Calculated properties

We ran r2SCAN on Ag<sub>3</sub>BiF<sub>7</sub> in Cm (remark: may be too low, without LO-TO splitting) and found that its ω<sub>max</sub> is 447 cm^-1.
We ran r2SCAN on Fe<sub>6</sub>GaSi in P4/mmm and found that its ω<sub>max</sub> is 358 cm^-1, its mean phonon frequency is 223 cm^-1, its Debye characteristic temperature from the first moment of the phonon spectrum is 428 K, its maximum phonon gap is 0 cm^-1, its E<sub>ZPE</sub> is 41.5 meV per atom and its constant-volume specific heat capacity at 298 K is 0.416 J/g·K.
We ran r2SCAN+U on Sr3Fe2O5Cl2 in I4/mmm and found that its ω<sub>max</sub> is 792 cm^-1, its maximum longitudinal phonon frequency at the Gamma point is 787 cm^-1, its mean phonon frequency is 259 cm^-1, its Debye characteristic temperature from the first moment of the phonon spectrum is 497 K, its maximum phonon gap is 90 cm^-1 and its E<sub>ZPE</sub> is 48.2 meV per atom.
We ran r2SCAN on Sr(BrO<sub>3</sub>)<sub>2</sub>·H<sub>2</sub>O in C2/c and found that its ω<sub>max</sub> is 3659 cm^-1 and its maximum longitudinal phonon frequency at the Gamma point is 3659 cm^-1.
When Ni<sub>4</sub>Ge<sub>3</sub>Si in P2<sub>1</sub>/m is calculated with r2SCAN, the ω<sub>max</sub> is 380 cm^-1, the mean phonon frequency is 203 cm^-1, the Debye characteristic temperature from the first moment of the phonon spectrum is 390 K, the maximum phonon gap is 16 cm^-1, the E<sub>ZPE</sub> is 37.8 meV per atom and the constant-volume specific heat capacity at 298 K is 0.380 J/g·K.
We ran r2SCAN+rVV10 on Sr<sub>2</sub>VS<sub>4</sub> in Pnn2 and found that its ω<sub>max</sub> is 465 cm^-1, its maximum longitudinal phonon frequency at the Gamma point is 465 cm^-1, its mean phonon frequency is 194 cm^-1, its Debye characteristic temperature from the first moment of the phonon spectrum is 372 K, its maximum phonon gap is 65 cm^-1 and its E<sub>ZPE</sub> is 36.1 meV per atom.
We ran r2SCAN on Ba<sub>3</sub>GaO<sub>4</sub>F in I4/mcm and found that its ω<sub>max</sub> is 651 cm^-1, its maximum longitudinal phonon frequency at the Gamma point is 645 cm^-1, its mean phonon frequency is 235 cm^-1, its Debye characteristic temperature from the first moment of the phonon spectrum is 451 K, its maximum phonon gap is 145 cm^-1 and its E<sub>ZPE</sub> is 43.8 meV per atom.
When CaGa2Sb2O7 in R32 is calculated with r2SCAN, the ω<sub>max</sub> is 895 cm^-1, the maximum longitudinal phonon frequency at the Gamma point is 895 cm^-1, the mean phonon frequency is 336 cm^-1, the Debye characteristic temperature from the first moment of the phonon spectrum is 644 K, the maximum phonon gap is 207 cm^-1 and the E<sub>ZPE</sub> is 62.4 meV per atom.
In the lab, AlPO4 (α-quartz type, P3121) shows a Debye temperature of 492.5 K (298 K, from elastic constants, ultrasonic pulse). When AlPO<sub>4</sub> (aluminum orthophosphate) in I-4 is calculated with r2SCAN, the ω<sub>max</sub> is 1240 cm^-1, the maximum longitudinal phonon frequency at the Gamma point is 1240 cm^-1, the mean phonon frequency is 552 cm^-1, the Debye characteristic temperature from the first moment of the phonon spectrum is 1059 K, the maximum phonon gap is 348 cm^-1 and the E<sub>ZPE</sub> is 102.6 meV per atom.
When scheelite-type BaWO4 in I41/a is calculated with r2SCAN, the ω<sub>max</sub> is 941 cm^-1, the mean phonon frequency is 341 cm^-1, the Debye characteristic temperature from the first moment of the phonon spectrum is 653 K, the maximum phonon gap is 410 cm^-1, the E<sub>ZPE</sub> is 63.3 meV per atom and the constant-volume specific heat capacity at 298 K is 0.300 J/g·K.
We ran r2SCAN on Hf<sub>2</sub>Hg in I4/mmm and found that its ω<sub>max</sub> is 160 cm^-1, its mean phonon frequency is 99 cm^-1, its Debye characteristic temperature from the first moment of the phonon spectrum is 190 K, its maximum phonon gap is 0 cm^-1, its E<sub>ZPE</sub> is 18.4 meV per atom and its constant-volume specific heat capacity at 298 K is 0.131 J/g·K.
When LaIrO<sub>5</sub> in P-1 is calculated with r2SCAN (remark: has imaginary modes; may be too low, without LO-TO splitting), the ω<sub>max</sub> is 820 cm^-1.
We ran r2SCAN+rVV10 on Rb<sub>2</sub>As<sub>3</sub> in Fmmm and found that its ω<sub>max</sub> is 288 cm^-1, its mean phonon frequency is 111 cm^-1, its Debye characteristic temperature from the first moment of the phonon spectrum is 214 K, its maximum phonon gap is 69 cm^-1, its E<sub>ZPE</sub> is 20.7 meV per atom and its constant-volume specific heat capacity at 298 K is 0.305 J/g·K.
We ran r2SCAN+rVV10 on K3SbSe3 in P213 and found that its ω<sub>max</sub> is 227 cm^-1, its maximum longitudinal phonon frequency at the Gamma point is 227 cm^-1, its mean phonon frequency is 112 cm^-1, its Debye characteristic temperature from the first moment of the phonon spectrum is 215 K, its maximum phonon gap is 39 cm^-1 and its E<sub>ZPE</sub> is 20.8 meV per atom.
When Na<sub>2</sub>LiAlP<sub>2</sub> in Cmce is calculated with r2SCAN, the ω<sub>max</sub> is 470 cm^-1, the maximum longitudinal phonon frequency at the Gamma point is 469 cm^-1, the mean phonon frequency is 243 cm^-1, the Debye characteristic temperature from the first moment of the phonon spectrum is 466 K, the maximum phonon gap is 7 cm^-1 and the E<sub>ZPE</sub> is 45.2 meV per atom.
We ran r2SCAN+U on Cr<sub>2</sub>F<sub>5</sub> (chromium(II,III) fluoride) in C2/c and found that its ω<sub>max</sub> is 716 cm^-1, its maximum longitudinal phonon frequency at the Gamma point is 716 cm^-1, its mean phonon frequency is 303 cm^-1, its Debye characteristic temperature from the first moment of the phonon spectrum is 582 K, its maximum phonon gap is 0 cm^-1 and its E<sub>ZPE</sub> is 56.4 meV per atom.